First-principles data

Calculations on CaLi2S4Th [P2/m] with r²SCAN yield an energy spacing of the two uppermost valence bands of 0.19 eV.
Calculations on InScSn2 [P4/mmm] with r²SCAN yield a V/N of 23.8 Å³/atom.
With PBE0, we obtain for nitrogen substituting for oxygen adjacent to an oxygen vacancy in monoclinic O2Zr a (+4/+1) level relative to the valence band maximum of 1.83 eV, a (+1/0) level relative to the valence band maximum of 4.37 eV and a (0/−1) level relative to the valence band maximum of 4.75 eV.
Calculations on Fe3SiZr2 [P6_3/mmc] with r²SCAN yield an average energy of a set of vacancies of 2.81 eV.
With r²SCAN, we obtain for CeF5K [Immm] an electric field gradient Vzz at K of 2.56 ×10²¹ V/m², an EFG asymmetry parameter η at the K site of 0.35, a K NQCC (absolute value) of 3.74 MHz, a highest ν_NQR(K) of 1.91 MHz, an electric field gradient Vzz at Ce of 14.7 ×10²¹ V/m² and an EFG asymmetry parameter η at the Ce site of 0.26.
With r²SCAN+rVV10, we obtain for the PdTeSe bilayer a normal stiffness of 144 GPa/nm, an interfacial shear stiffness of 49.7 GPa/nm and a van der Waals gap (nucleus to nucleus) of 2.39 Å.
With r²SCAN, we obtain for Ca4InSb [P4/mmm] a N(EF) including spin-orbit coupling of 0.12 per eV per atom.
With r²SCAN+D3(BJ), we obtain for an isolated sheet of In2Sb4Se4Te5 [Cm] (N = 2 layers) a mean nearest-neighbor separation of 2.857 Å, a thickness between the outermost atoms of 17.16 Å and an average interlayer distance d of 10.02 Å.